DFT results

## alpha-Zn₂V₂O₇, Hᵢ, at the allowed chemical potentials that minimize its formation energy
r2SCAN with HSE06 band edges results
ΔEf(q = +1) with the Fermi energy at the VBM: -2.08 eV
ΔEf(q = 0) with the Fermi energy at the VBM: 0.65 eV

## PbTi3O7 in P21/m, Mn on Ti's site, site 2e at 0.55 0.25 0.9, in the growth that favours it most
r2SCAN with HSE06 band edges results
ΔEf(q = 0) with the Fermi energy at the VBM: 0.11 eV
ΔEf(q = -1) with the Fermi energy at the VBM: 1.93 eV
ΔEf(q = -2) with the Fermi energy at the VBM: 4.42 eV

## AsP in C2/m, Se on P's site, in the growth that favours it most
r2SCAN+rVV10 with HSE06 band edges results
ΔEf(q = -1) with the Fermi energy at the VBM: 0.85 eV

## Ba2 C6 Mg1 N6 O6 in R-3, Li_Mg, host decomposition products as atomic reservoirs
r2SCAN with HSE06 band edges results
remark: further charges may be stable
ΔEf(q = 0) with the Fermi energy at the VBM: 2.76 eV
ΔEf(q = -1) with the Fermi energy at the VBM: 3.67 eV

## Cu2InAlS4 in I-42m, Cr on Cu's site, in the growth that favours it most
r2SCAN with HSE06 band edges results
ΔEf(q = +2) with the Fermi energy at the VBM: 0.80 eV
ΔEf(q = +1) with the Fermi energy at the VBM: 0.34 eV
ΔEf(q = 0) with the Fermi energy at the VBM: 1.40 eV

## S2 Sn1 in Fd-3m, Cl_S, at the allowed chemical potentials that minimize its formation energy
r2SCAN with HSE06 band edges results
ΔEf(q = +1) with the Fermi energy at the VBM: -1.27 eV
ΔEf(q = 0) with the Fermi energy at the VBM: 0.77 eV

## Cd2 P3 Sb1 Sn2 in C2, C_P, 2b (0 0.77 0.5), allowed μi giving the lowest defect E_form
r2SCAN+rVV10 with HSE06 band edges results
ΔEf(q = 0) with the Fermi energy at the VBM: 3.07 eV
ΔEf(q = -1) with the Fermi energy at the VBM: 3.10 eV

## Mo1 O3 in P6₃/m, C_O, Wyckoff site 6h, x = 0.5, y = 0.42, z = 0.25, in equilibrium with the competing phases the compound would decompose into
r2SCAN with HSE06 band edges results
ΔEf(q = +3) with the Fermi energy at the VBM: 0.36 eV
ΔEf(q = +1) with the Fermi energy at the VBM: 7.34 eV
ΔEf(q = 0) with the Fermi energy at the VBM: 10.38 eV

## B6 F2 O11 Sr3 in P2₁, Hᵢ, at the allowed chemical potentials that minimize its formation energy
r2SCAN with HSE06 band edges results
ΔEf(q = +1) with the Fermi energy at the VBM: -1.94 eV
ΔEf(q = -1) with the Fermi energy at the VBM: 5.61 eV

## Ag2Al2SeS3 in C2, Si on Al's site, in the growth that favours it most
r2SCAN with HSE06 band edges results
ΔEf(q = +1) with the Fermi energy at the VBM: -0.88 eV
ΔEf(q = -1) with the Fermi energy at the VBM: 4.35 eV

## α-FeP4 in P21/c, N on P's site, site 4e at 0.35 0.11 0.15, in the growth that favours it most
r2SCAN with HSE06 band edges results
ΔEf(q = +1) with the Fermi energy at the VBM: 1.17 eV
ΔEf(q = 0) with the Fermi energy at the VBM: 1.75 eV
ΔEf(q = -1) with the Fermi energy at the VBM: 3.46 eV
ΔEf(q = -2) with the Fermi energy at the VBM: 6.13 eV

## dehydroxylated pyrophyllite (Al₂Si₄O₁₁), Al_Si, Wyckoff 2i, x = 0.41, y = 0.14, z = 0.3, growth conditions giving the defect its lowest formation energy
r2SCAN+rVV10 with HSE06 band edges results
remark: further charges may be stable
ΔEf(q = 0) with the Fermi energy at the VBM: 0.76 eV
ΔEf(q = -1) with the Fermi energy at the VBM: 2.84 eV

## O2 Rb1 Sm1 in R-3m, F_O, at the allowed chemical potentials that minimize its formation energy
r2SCAN with HSE06 band edges results
remark: further charges may be stable
ΔEf(q = +1) with the Fermi energy at the VBM: -2.64 eV

## Hg1 Mg2 Se4 Zn1 in I-42m, Al_Mg, at the allowed chemical potentials that minimize its formation energy
r2SCAN+rVV10 with HSE06 band edges results
ΔEf(q = +1) with the Fermi energy at the VBM: -1.28 eV
ΔEf(q = 0) with the Fermi energy at the VBM: 0.83 eV

## Al1 Lu3 O6 in Cmc2₁, Alᵢ, at the allowed chemical potentials that minimize its formation energy
r2SCAN with HSE06 band edges results
ΔEf(q = +3) with the Fermi energy at the VBM: -6.23 eV
ΔEf(q = +1) with the Fermi energy at the VBM: 1.93 eV
ΔEf(q = 0) with the Fermi energy at the VBM: 7.02 eV
ΔEf(q = -1) with the Fermi energy at the VBM: 12.99 eV

## O8 Si1 Zr3 in I-42m, Hᵢ, at the allowed chemical potentials that minimize its formation energy
r2SCAN with HSE06 band edges results
ΔEf(q = +1) with the Fermi energy at the VBM: -1.70 eV
ΔEf(q = -1) with the Fermi energy at the VBM: 6.56 eV

## PdSe2 in P21/c, S on Se's site, in the growth that favours it most
r2SCAN+rVV10 with HSE06 band edges results
ΔEf(q = 0) with the Fermi energy at the VBM: 0.09 eV

## B4 Mg1 in Pnma, Hᵢ, at the allowed chemical potentials that minimize its formation energy
r2SCAN with HSE06 band edges results
remark: further charges may be stable
ΔEf(q = +1) with the Fermi energy at the VBM: 1.91 eV
ΔEf(q = -1) with the Fermi energy at the VBM: 2.58 eV

## 2H-MoSe₂, Fe_Mo, at the allowed chemical potentials that minimize its formation energy
r2SCAN+rVV10 with HSE06 band edges results
remark: The perfect crystal gains by a distortion that a defect or a carrier set off in another calculation, so it is probably unstable at 0 K, and these numbers are for the undistorted form
ΔEf(q = +2) with the Fermi energy at the VBM: 1.46 eV
ΔEf(q = +1) with the Fermi energy at the VBM: 1.28 eV
ΔEf(q = 0) with the Fermi energy at the VBM: 1.61 eV
ΔEf(q = -1) with the Fermi energy at the VBM: 2.45 eV
ΔEf(q = -2) with the Fermi energy at the VBM: 3.61 eV

## B2 Bi1 Lu1 O6 in R-3, Sn_Bi, at the allowed chemical potentials that minimize its formation energy
r2SCAN with HSE06 band edges results
ΔEf(q = +1) with the Fermi energy at the VBM: -1.24 eV
ΔEf(q = 0) with the Fermi energy at the VBM: 1.95 eV
ΔEf(q = -1) with the Fermi energy at the VBM: 4.40 eV

## rhombohedral Sb2Te3 in R-3m, interstitial H, in the growth that favours it most
r2SCAN+rVV10 with HSE06 band edges results
ΔEf(q = +1) with the Fermi energy at the VBM: 1.52 eV

## Cd1 Hg2 S4 Zn1 in I-42m, V_Zn, at the allowed chemical potentials that minimize its formation energy
r2SCAN with HSE06 band edges results
ΔEf(q = +4) with the Fermi energy at the VBM: 0.02 eV
ΔEf(q = +3) with the Fermi energy at the VBM: 0.46 eV
ΔEf(q = +2) with the Fermi energy at the VBM: 0.59 eV
ΔEf(q = +1) with the Fermi energy at the VBM: 1.37 eV
ΔEf(q = 0) with the Fermi energy at the VBM: 1.70 eV
ΔEf(q = -1) with the Fermi energy at the VBM: 2.98 eV

## Cu1 La1 Se2 in P2₁/c, As_Se, lattice site 4e (0.41, 0.11, 0.72), growth environment where the defect forms most readily
r2SCAN with HSE06 band edges results
remark: further charges may be stable
ΔEf(q = -1) with the Fermi energy at the VBM: 1.61 eV

## Cl8 Cs1 H2 Sb1 in P-1, Mo_Sb, host decomposition products as atomic reservoirs
r2SCAN+rVV10 with HSE06 band edges results
ΔEf(q = +1) with the Fermi energy at the VBM: -1.31 eV
ΔEf(q = 0) with the Fermi energy at the VBM: -0.02 eV
ΔEf(q = -1) with the Fermi energy at the VBM: 2.88 eV
ΔEf(q = -2) with the Fermi energy at the VBM: 6.86 eV
ΔEf(q = -3) with the Fermi energy at the VBM: 10.37 eV